Computed values

- C$_{15}$H$_{19}$NO$_{2}$ (P-1, triclinic): r²SCAN+rVV10 avg. Bader vol. (C) 7.9 Å³, avg. Bader vol. (H) 6.4 Å³, avg. Bader vol. (O) 16.2 Å³, avg. Bader vol. (N) 10.9 Å³
- Mo$_{2}$Ti$_{6}$Zr (P-3m1, trigonal): DFT-r2SCAN avg. Bader vol. (Zr) 20.8 Å³, avg. Bader vol. (Ti) 15.2 Å³, avg. Bader vol. (Mo) 22.2 Å³
- Ba$_{2}$MnP$_{2}$O$_{8}$ (P2$_{1}$/c, monoclinic): r²SCAN+U avg. Bader vol. (Ba) 25.1 Å³, avg. Bader vol. (Mn) 10.3 Å³, avg. Bader vol. (P) 2.8 Å³, avg. Bader vol. (O) 16.1 Å³
- Nb$_{3}$Ba$_{5}$O$_{3}$F$_{20}$ (P6$_{3}$/m, hexagonal): DFT-r2SCAN avg. Bader vol. (Ba) 23.2 Å³, avg. Bader vol. (Nb) 8.7 Å³, avg. Bader vol. (O) 16.8 Å³, avg. Bader vol. (F) 14.3 Å³
- AuY$_{5}$Te$_{4}$ (I4/m, tetragonal): r²SCAN+rVV10 avg. Bader vol. (Y) 16.8 Å³, avg. Bader vol. (Au) 40.2 Å³, avg. Bader vol. (Te) 40.3 Å³
- Sn$_{2}$Al$_{3}$NiY$_{3}$ (P-62m, hexagonal): DFT-r2SCAN avg. Bader vol. (Y) 16.5 Å³, avg. Bader vol. (Ni) 23.1 Å³, avg. Bader vol. (Al) 16.8 Å³, avg. Bader vol. (Sn) 35.1 Å³
- Rh$_{2}$Fe$_{2}$Cr (C2/c, monoclinic): DFT-r2SCAN avg. Bader vol. (Cr) 10.5 Å³, avg. Bader vol. (Fe) 11.3 Å³, avg. Bader vol. (Rh) 16.5 Å³
- SnMn$_{2}$CsBr$_{8}$ (P-3, trigonal): r²SCAN+U+rVV10 avg. Bader vol. (Cs) 39.7 Å³, avg. Bader vol. (Mn) 15.1 Å³, avg. Bader vol. (Sn) 18.7 Å³, avg. Bader vol. (Br) 37.7 Å³
- InAg$_{4}$Mg$_{3}$ (P4/mmm, tetragonal): DFT-r2SCAN avg. Bader vol. (Mg) 6.3 Å³, avg. Bader vol. (Ag) 26.7 Å³, avg. Bader vol. (In) 21.4 Å³
- TaSbO$_{4}$ (Pnna, orthorhombic): DFT-r2SCAN avg. Bader vol. (Ta) 9.1 Å³, avg. Bader vol. (Sb) 18.8 Å³, avg. Bader vol. (O) 13.6 Å³
- Ca$_{3}$Si$_{4}$ (Immm, orthorhombic): DFT-r2SCAN avg. Bader vol. (Ca) 14.7 Å³, avg. Bader vol. (Si) 28.0 Å³
- Dy5Ir4Si10 (P4/mbm): DFT-r2SCAN avg. Bader vol. (Dy) 15.6 Å³, avg. Bader vol. (Ir) 23.6 Å³, avg. Bader vol. (Si) 16.5 Å³